Li$_8$PtO$_6$ in R$\bar{3}$ | r2SCAN meta-GGA | average QTAIM charge of Li: 0.88 e | average QTAIM charge of Pt: 1.45 e | average QTAIM charge of O: -1.41 e
Ba2IrCu in R3m, -0.75% biaxial strain in the (0001) plane | r2SCAN meta-GGA | frequency of the lowest Γ-point optical mode (negative values denote imaginary frequencies): 56.02 1/cm
ordered Zn$_{0.5}$Cd$_{0.5}$Al$_{1.5}$Ga$_{0.5}$O$_4$ in P$\bar{1}$ | r2SCAN meta-GGA | CBM effective mass: 0.31 m_0
Bi$_3$Nb$_3$TeO$_{14}$ in R3 | r2SCAN meta-GGA | volume per atom: 14.9 A^3/atom
CsH6I3 in P-1 | r²SCAN+rVV10 | volume per atom: 26.7 A^3/atom
Nd$_3$GaO$_6$ in Cmc2$_1$ | r2SCAN meta-GGA | CBM effective mass: 0.51 m_0
GdCuO$_3$ in Pnma, (100) slab, 6.2 Å thick film | DFT (PBEsol) | surface electron affinity: 5.52 eV
Cs$_2$PbS$_2$O$_8$ in R$\bar{3}$m | DFT (PBEsol) | frequency of the lowest Γ-point optical mode (negative values denote imaginary frequencies): -34.03 1/cm | mean electronic dielectric constant ε$_∞$: 3.109 | static refractive index n(0) averaged over directions: 1.763 | birefringence (n$_e$ − n$_o$): -0.079
ordered Ca$_{0.2}$Sr$_{0.8}$ in R$\bar{3}$m, keeping the BaSr$_4$ lattice | DFT (PBEsol) | ρ × λ parallel to the c axis: 35.97 10⁻¹⁶ Ω m²
aluminium orthovanadate (AlVO$_4$) in C222$_1$, electrons as charge carriers | HSE06 + spin-orbit coupling | Seebeck coefficient α for a doping density of 1e+18/cm³ at 600 K: -809 uV/K | Seebeck coefficient α for a doping density of 1e+19/cm³ at 600 K: -610 uV/K | Seebeck coefficient α for a doping density of 1e+20/cm³ at 600 K: -412 uV/K | Seebeck coefficient α for a doping density of 1e+21/cm³ at 600 K: -216 uV/K
BAsF$_6$ in P$\bar{1}$ | r²SCAN+rVV10 | formation energy from the elements: -2.64 eV/atom
amorphous 68.1In$_2$O$_3$-31.9MgO (mol%) | r²SCAN+rVV10 (remark: a learned potential made the glass) | density: 6.40 g/cc
potassium iron disulfide (KFeS$_2$) in C2/c | r2SCAN meta-GGA | density: 2.64 g/cc | energy above the convex hull of competing phases: -57 meV atom⁻¹ | energy of cohesion: 3.90 eV/atom; vs experiment: density = 2.563 g/cm³
ScZnRhO$_4$ in Imma, biaxial ε$_∥$ = +0.75%, (100) plane | DFT (PBEsol) (remark: without LO-TO splitting) | ω$_{max}$(Γ): 632 1/cm
Na$_2$PtO$_3$ in Fddd, hole carriers | HSE06 + spin-orbit coupling | maximum power factor per unit relaxation time (PF/τ) at room temperature: 12 ×10¹⁰ W/(m K² s) | maximum power factor per unit relaxation time (PF/τ) at 600 K: 15 ×10¹⁰ W/(m K² s) | maximum power factor per unit relaxation time (PF/τ) at 900 K: 14 ×10¹⁰ W/(m K² s)
LaZnPO in P4/nmm, Zn vacancy, in the growth that favours it most | r²SCAN with HSE06 band edges (remark: further charges may be stable) | defect formation energy at the valence band maximum (q = +2): 1.50 eV | defect formation energy at the valence band maximum (q = 0): 1.63 eV | defect formation energy at the valence band maximum (q = -2): 2.13 eV
Ti3SeCl7 in P3, at 300 K | r²SCAN+U+rVV10 | 50% quantile of the κ$_L$-weighted phonon frequency distribution for a 100 nm grain size: 49 1/cm | 90% quantile of the κ$_L$-weighted phonon frequency distribution for a 100 nm grain size: 124 1/cm
MgMo$_2$O$_4$ in Fd$\bar{3}$m, pressurized to 9 GPa | DFT (PBEsol) | volume per atom: 10.5 A^3/atom
antimony thiophosphate (SbPS$_4$) in P$\bar{1}$, tellurium incorporated on the antimony sublattice ($\mathrm{Te_{Sb}}$), site multiplicity 2, Wyckoff letter i, coordinates 0.14, 0.98, 0.34 | HSE06 hybrid DFT (remark: further charges may be stable) | charge-state transition level (+1/-1) referenced to the VBM: 1.31 eV | charge-state transition level (+1/-1) under the CBM: 1.43 eV
Nb$_2$Ni$_2$Sn in P4$_2$/mnm | r2SCAN meta-GGA | N(E$_F$): 0.76 per eV per atom
K$_3$LaSb$_2$O$_6$ in P$\bar{3}$m1 | r2SCAN meta-GGA | principal EFG component V$_{zz}$ at the La site: -4.56 ×10²¹ V/m² | EFG asymmetry parameter η at the La site: 0.00 | abs(C$_Q$) for La: 22.7 MHz | highest pure quadrupole resonance frequency of lanthanum: 4.86 MHz | principal EFG component V$_{zz}$ at the Sb site: -31.7 ×10²¹ V/m² | EFG asymmetry parameter η at the Sb site: 0.00
Hf$_2$CBi in P6$_3$/mmc | DFT (PBEsol) | volume per atom: 17.7 A^3/atom
2H-WS2 in P63/mmc, self-trapped electron | r²SCAN+rVV10 (remark: no self-trapped carrier was found) | self-trapping energy: 0.00 eV
SrIrZn$_3$ in P4/nmm | r2SCAN meta-GGA | mean Bader atomic volume of strontium: 19.7 Å3 | mean Bader atomic volume of iridium: 27.6 Å3 | mean Bader atomic volume of zinc: 18.8 Å3
Sc$_2$AlP$_3$ in C222 | HSE06 hybrid DFT (remark: doubtful) | directional harmonic mean hole mass ⟨1/m$_h$*⟩⁻¹: 1.623 m_0
P6$_3$/mmc Zr(0001)/F$\bar{4}$3m GaSb(111)A | r²SCAN+rVV10 with HSE06 band edges (remark: this method failed a lab check: a barrier's change between two metals on one substrate) | φ$_{Bn}$: 0.46 eV | φ$_{Bp}$: 0.16 eV
YZrIn$_2$ in Fm$\bar{3}$m | HSE06 hybrid DFT | frequency of the lowest Γ-point optical mode (negative values denote imaginary frequencies): 114.7 1/cm
Fm$\bar{3}$m Cu(111)/P6$_3$/mmc Li$_3$P(10$\bar{1}$0) junction, fit 2 | r²SCAN+rVV10 (remark: this method failed a lab check: work of separation) | work of separation: 1.08 J/m2
tribarium diarsenate (Ba$_3$(AsO$_4$)$_2$) in R$\bar{3}$m, for T = 300 K | r2SCAN meta-GGA | median mean free path of heat carriers: 8.2 nm | median velocity of the phonons responsible for heat conduction: 2.3 km/s | median lifetime of the phonons responsible for heat conduction: 2.9 ps
alpha-quartz germanium(IV) oxide in P3$_1$21 | r2SCAN meta-GGA | centre of the most intense infrared absorption band: 841 1/cm | IR intensity of the most intense mode: 784 km/mol | sum of IR intensities: 1823 km/mol | largest ω$_{LO}$ among the polar modes: 965 1/cm
Hf$_2$Si$_3$C$_5$ in I$\bar{4}$m2 | BEEF-vdW | formation energy from the elements: -0.14 eV/atom
CaNi$_2$(P$_2$O$_7$)$_2$ in P1 | HSE06 hybrid DFT | computed minimum direct band gap: 1.12 eV